Calculated properties

Compound & Space group & Method & Result \\
\hline
Co$_{5}$Fe$_{2}$Ni$_{3}$ & P3m1 & SevenNet-0 (machine-learned potential) & cell volume V (10 atoms) 105.0 Å³ \\
AsCa$_{2}$Rh$_{3}$ & R$\bar{3}$m & DFT (LDA) & volume of the unit cell (hexagonal axes, Z = 3) 300.8 Å³ \\
InNbO$_{4}$ & I$\bar{4}$m2 & SCAN+rVV10 & cell volume V 166.0 Å³; number of formula units Z 2 \\
Co$_{6}$MgP$_{4}$ & P$\bar{6}$m2 & DFT (PBEsol) & conventional cell volume (11 atoms) 121.1 Å³ \\